Simulation summary

formula; symmetry; theory; remark; result
monoclinic Bi6Y3Lu2La; C2/m, No. 12; hybrid DFT (HSE06); -; cell volume V (24 atoms) 762.8 Å³
monoclinic Cd2Hg5; C2/m, No. 12; r2SCAN+rVV10; -; "cell volume V 329.6 Å³; number of formula units Z 2"
orthorhombic GeTe2; Pna2_1, No. 33; HSEsol; -; "cell volume V (Z = 4) 393.1 Å³; volume per atom 32.76 Å³"
cubic WMoNa4O8; F-43m, No. 216; DFT (r2SCAN); -; cell volume V (56 atoms) 748.1 Å³
NiAs-type CrSe; P63/mmc; PET-OMat-S (machine-learned potential); not the ground state; "cell volume V 78.23 Å³; number of formula units Z 2; volume per atom 19.56 Å³"
triclinic NbInO3; P-1, No. 2; DFT (r2SCAN); -; cell volume V (80 atoms) 1145 Å³
orthorhombic CuLaBaTe3; Pnma, No. 62; DFT (r2SCAN); -; "cell volume V 816.0 Å³; number of formula units Z 4"
Ta48Ge15S; P1; DFT (r2SCAN); -; "cell volume V 1099 Å³; number of atoms in the cell 64; volume per atom 17.17 Å³"